DFT results

1. intermetallic Rh₂NiAl₄ (R3̄m, No. 166): PET-OMat-S (machine-learned potential) volume of the unit cell (hexagonal axes) 303.0 Å³, number of atoms in the cell 21